CuCd2(PO4)2 (P-1); r²SCAN and HSE06; max. polar LO freq. 1141 cm-1
RuP3O9 (P-1); r²SCAN and HSE06; max. polar LO freq. 1285 cm-1
SrGeSe2 (Pmc21); r²SCAN and r²SCAN+rVV10; max. polar LO freq. 265 cm-1
PdSnSe3 (C2/m); r²SCAN and r²SCAN+rVV10; max. polar LO freq. 261 cm-1
Ba2Fe2OSe2F2 (I4/mmm); r²SCAN and HSE06; max. polar LO freq. 423 cm-1
CaCoFeF6 (P42nm); r²SCAN+U and HSE06; max. polar LO freq. 529 cm-1
Sr2YSbO6 (P21/c); r²SCAN; max. polar LO freq. 719 cm-1
Ca2AlF7 (Pnma); r²SCAN; max. polar LO freq. 705 cm-1